First-principles data

| Crystal | Symmetry | System | Functional | Result |
|---|---|---|---|---|
| MgCoNi | Imma | - | r²SCAN | formation energy relative to the convex hull 31 meV/atom; atomisation energy per atom 3.76 eV/atom; total density of states (TDOS) at E_F 0.52 per eV per atom; bare linear specific-heat coefficient γ_b 3.66 mJ/(mol K²); ρ_calc 5.96 g/cc |
| Ca2AgSn2 | P4/mbm | - | r²SCAN | formation energy relative to the convex hull 95 meV/atom; atomisation energy per atom 3.26 eV/atom; total density of states (TDOS) at E_F 0.33 per eV per atom; bare linear specific-heat coefficient γ_b 3.90 mJ/(mol K²); ρ_calc 5.18 g/cc; formation energy per atom including spin-orbit coupling -0.546 eV/atom |
| Y3WAl3Ge2 | #189 | - | r²SCAN | formation energy relative to the convex hull 87 meV/atom; atomisation energy per atom 4.89 eV/atom; total density of states (TDOS) at E_F 0.33 per eV per atom; bare linear specific-heat coefficient γ_b 7.02 mJ/(mol K²); ρ_calc 6.13 g/cc; formation energy per atom including spin-orbit coupling -0.569 eV/atom |
| ThTe2 | #164 | - | r2SCAN+D4, harmonic | upper bound over lower bound of the lowest forbidden phonon frequency range (DFT-r2SCAN, 1 if there is none) 1.23; ZPVE (r²SCAN) 17.3 meV/atom; r2SCAN vibrational entropy at 298 K 145.5 J/(mol K) |
| TiCr2AlC2 | #194 | +2% axial strain along [0001] at fixed cross-section | PBEsol+DMFT | linear specific heat coefficient γ 19.092 mJ/(mol K²) |
| TaPt2Ni | Pmmn | - | PBEsol+DMFT | linear specific heat coefficient γ 5.508 mJ/(mol K²) |
| SrSc2Ni3 | #123 | - | r²SCAN | formation energy relative to the convex hull 179 meV/atom; atomisation energy per atom 4.19 eV/atom; total density of states (TDOS) at E_F 0.67 per eV per atom; bare linear specific-heat coefficient γ_b 9.42 mJ/(mol K²); ρ_calc 5.47 g/cc |
| CuZrTiSe4 | #74 | - | r²SCAN | formation energy relative to the convex hull 30 meV/atom; atomisation energy per atom 4.69 eV/atom; total density of states (TDOS) at E_F 0.40 per eV per atom; bare linear specific-heat coefficient γ_b 6.65 mJ/(mol K²); ρ_calc 5.55 g/cc |
| HfPd2P2 | #164 | - | PBEsol+DMFT | linear specific heat coefficient γ 7.590 mJ/(mol K²) |
| ThNiAs | #109 | - | r²SCAN | formation energy relative to the convex hull 0.0 meV/atom; atomisation energy per atom 5.62 eV/atom; total density of states (TDOS) at E_F 0.67 per eV per atom; bare linear specific-heat coefficient γ_b 4.74 mJ/(mol K²); ρ_calc 10.29 g/cc; formation energy per atom including spin-orbit coupling -1.138 eV/atom |
| NaGdHgPb | #216 | - | r²SCAN | formation energy relative to the convex hull 4 meV/atom; atomisation energy per atom 2.56 eV/atom; total density of states (TDOS) at E_F 0.13 per eV per atom; bare linear specific-heat coefficient γ_b 1.20 mJ/(mol K²); ρ_calc 9.22 g/cc; formation energy per atom including spin-orbit coupling -0.495 eV/atom |
| Sn6Sb2AsTe3 | #12 | - | r2SCAN+rVV10 | formation energy relative to the convex hull 38 meV/atom; atomisation energy per atom 3.20 eV/atom; total density of states (TDOS) at E_F 0.55 per eV per atom; bare linear specific-heat coefficient γ_b 15.5 mJ/(mol K²); ρ_calc 6.78 g/cc; formation energy per atom including spin-orbit coupling -0.118 eV/atom |
| La3AsNS | P21/m | - | r2SCAN+rVV10 | formation energy relative to the convex hull 126 meV/atom; atomisation energy per atom 5.80 eV/atom; total density of states (TDOS) at E_F 0.36 per eV per atom; bare linear specific-heat coefficient γ_b 5.16 mJ/(mol K²); ρ_calc 5.44 g/cc |
| TaTcSi | #189 | - | r²SCAN | formation energy relative to the convex hull 0.0 meV/atom; atomisation energy per atom 6.95 eV/atom; total density of states (TDOS) at E_F 0.68 per eV per atom; bare linear specific-heat coefficient γ_b 4.80 mJ/(mol K²); ρ_calc 11.62 g/cc; formation energy per atom including spin-orbit coupling -0.655 eV/atom |
| Hf4Ru3Co | Pmmm | - | PBEsol+DMFT | linear specific heat coefficient γ 16.872 mJ/(mol K²) |
| Zn2GaCr3Te8 | R-3m | - | r2SCAN+rVV10 | constant-volume heat capacity (Cv, 50 K) 134 J/(mol K); constant-volume heat capacity (Cv, 100 K) 251 J/(mol K); constant-volume heat capacity (Cv, 200 K) 318 J/(mol K); constant-volume heat capacity (Cv, 298 K) 335 J/(mol K); constant-volume heat capacity (Cv, 600 K) 346 J/(mol K); constant-volume heat capacity (Cv, 1000 K) 347 J/(mol K) |